DFT results

Within r2SCAN meta-GGA, U2NpN6 (C2/m) is found to have a 6d orbital population per U atom (occupied states) of 1.8, a DOS-weighted average of E − E_VBM over occupied U 6d states of -4.21 eV, a 5f orbital population per U atom (occupied states) of 2.6, a DOS-weighted average of E − E_VBM over occupied U 5f states of -2.25 eV, a 6d orbital population per Np atom (occupied states) of 1.7 and a DOS-weighted average of E − E_VBM over occupied Np 6d states of -4.12 eV.

Within r2SCAN meta-GGA, Zn9Ga2Al (P4/mmm) is found to have a 3p orbital population per Al atom (occupied states) of 3.3 and a centroid of the occupied Al 3p PDOS (EF = 0) of -4.21 eV.

rhombohedral HfPu3Na4Te8 (R-3m, rhombohedral) was studied in r2SCAN+rVV10, where its 5p orbital population per Te atom (occupied states) equals 4.6 and its centroid of the occupied Te 5p PDOS (EF = 0) equals -3.05 eV.

orthorhombic Pt2YGe (Pnma, orthorhombic) was studied in r2SCAN meta-GGA, where its 4p orbital population per Ge atom (occupied states) equals 3.0 and its centroid of the occupied Ge 4p PDOS (EF = 0) equals -4.35 eV.

monoclinic Pd4BaGe (C2/m, monoclinic) was studied in r2SCAN meta-GGA, where its 5p orbital population per Ba atom (occupied states) equals 5.9, its centroid of the occupied Ba 5p PDOS (EF = 0) equals -13.16 eV, its 4d orbital population per Pd atom (occupied states) equals 9.4, its centroid of the occupied Pd 4d PDOS (EF = 0) equals -2.71 eV, its 4s orbital population per Ge atom (occupied states) equals 1.5 and its centroid of the occupied Ge 4s PDOS (EF = 0) equals -8.93 eV.

Within r2SCAN meta-GGA, rhombohedral PtZnSr3O6 (R-3c, rhombohedral) is found to have a 3d orbital population per Zn atom (occupied states) of 10, a DOS-weighted average of E − E_VBM over occupied Zn 3d states of -5.28 eV, a 5d orbital population per Pt atom (occupied states) of 7.6, a DOS-weighted average of E − E_VBM over occupied Pt 5d states of -3.76 eV, a 2p orbital population per O atom (occupied states) of 5.2 and a DOS-weighted average of E − E_VBM over occupied O 2p states of -2.70 eV.

rhombohedral AuNi2Ge4 (R-3m, rhombohedral) was studied in r2SCAN meta-GGA, where its 3d orbital population per Ni atom (occupied states) equals 8.9, its centroid of the occupied Ni 3d PDOS (EF = 0) equals -2.62 eV, its 5d orbital population per Au atom (occupied states) equals 9.6, its centroid of the occupied Au 5d PDOS (EF = 0) equals -5.18 eV, its 4s orbital population per Ge atom (occupied states) equals 1.5 and its centroid of the occupied Ge 4s PDOS (EF = 0) equals -8.85 eV.

MnPd2Pt9 (P4/mmm) was studied in r2SCAN meta-GGA, where its 3d orbital population per Mn atom (occupied states) equals 5.5, its centroid of the occupied Mn 3d PDOS (EF = 0) equals -2.82 eV, its 4d orbital population per Pd atom (occupied states) equals 9.3, its centroid of the occupied Pd 4d PDOS (EF = 0) equals -2.77 eV, its 5d orbital population per Pt atom (occupied states) equals 8.9 and its centroid of the occupied Pt 5d PDOS (EF = 0) equals -3.35 eV.

hexagonal CoWP2 (P6_3/mmc, hexagonal) was studied in r2SCAN meta-GGA, where its 5d orbital population per W atom (occupied states) equals 5.2, its centroid of the occupied W 5d PDOS (EF = 0) equals -3.59 eV, its 3d orbital population per Co atom (occupied states) equals 8.0, its centroid of the occupied Co 3d PDOS (EF = 0) equals -2.33 eV, its 3p orbital population per P atom (occupied states) equals 3.5 and its centroid of the occupied P 3p PDOS (EF = 0) equals -5.08 eV.

Within r2SCAN+rVV10, Hg3Sb2Br2 (P-1) is found to have a 5d orbital population per Hg atom (occupied states) of 9.9, a DOS-weighted average of E − E_VBM over occupied Hg 5d states of -7.31 eV, a 5s orbital population per Sb atom (occupied states) of 1.9, a DOS-weighted average of E − E_VBM over occupied Sb 5s states of -9.28 eV, a 5p orbital population per Sb atom (occupied states) of 3.5 and a DOS-weighted average of E − E_VBM over occupied Sb 5p states of -2.91 eV.

Ba2Pd4Ge3As (P-4m2) was studied in r2SCAN meta-GGA, where its 4p orbital population per Ge atom (occupied states) equals 3.0, its centroid of the occupied Ge 4p PDOS (EF = 0) equals -2.84 eV, its 4s orbital population per As atom (occupied states) equals 1.7, its centroid of the occupied As 4s PDOS (EF = 0) equals -10.94 eV, its 4p orbital population per As atom (occupied states) equals 3.8 and its centroid of the occupied As 4p PDOS (EF = 0) equals -3.17 eV.

La2Au4GaSn3 (P-4m2) was studied in r2SCAN meta-GGA, where its 5d orbital population per La atom (occupied states) equals 2.1, its centroid of the occupied La 5d PDOS (EF = 0) equals -2.36 eV, its 4f orbital population per La atom (occupied states) equals 0.2, its centroid of the occupied La 4f PDOS (EF = 0) equals -1.61 eV, its 5d orbital population per Au atom (occupied states) equals 9.6 and its centroid of the occupied Au 5d PDOS (EF = 0) equals -5.23 eV.

Within r2SCAN meta-GGA, HfPdIn5 (P4/mmm) is found to have a 5d orbital population per Hf atom (occupied states) of 3.2, a centroid of the occupied Hf 5d PDOS (EF = 0) of -2.52 eV, a 4d orbital population per Pd atom (occupied states) of 9.3, a centroid of the occupied Pd 4d PDOS (EF = 0) of -3.93 eV, a 5s orbital population per In atom (occupied states) of 1.1 and a centroid of the occupied In 5s PDOS (EF = 0) of -6.23 eV.

tetragonal ZnPt9Hf2 (P4/mmm, tetragonal) was studied in r2SCAN meta-GGA, where its 5d orbital population per Hf atom (occupied states) equals 2.9, its centroid of the occupied Hf 5d PDOS (EF = 0) equals -3.80 eV, its 5d orbital population per Pt atom (occupied states) equals 9.0, its centroid of the occupied Pt 5d PDOS (EF = 0) equals -3.51 eV, its 3d orbital population per Zn atom (occupied states) equals 10 and its centroid of the occupied Zn 3d PDOS (EF = 0) equals -7.00 eV.

Na2Ba6Si4O15 (P21/c) was studied in r2SCAN meta-GGA, where its 5p orbital population per Ba atom (occupied states) equals 5.9, its DOS-weighted average of E − E_VBM over occupied Ba 5p states equals -10.62 eV, its 3p orbital population per Si atom (occupied states) equals 0.9, its DOS-weighted average of E − E_VBM over occupied Si 3p states equals -3.49 eV, its 2p orbital population per O atom (occupied states) equals 5.3 and its DOS-weighted average of E − E_VBM over occupied O 2p states equals -1.97 eV.

Within r2SCAN meta-GGA, La2Ir2AsPO2 (P4mm) is found to have a 4s orbital population per As atom (occupied states) of 1.6, a centroid of the occupied As 4s PDOS (EF = 0) of -12.53 eV, a 4p orbital population per As atom (occupied states) of 3.5, a centroid of the occupied As 4p PDOS (EF = 0) of -4.91 eV, a 3p orbital population per P atom (occupied states) of 3.4 and a centroid of the occupied P 3p PDOS (EF = 0) of -5.30 eV.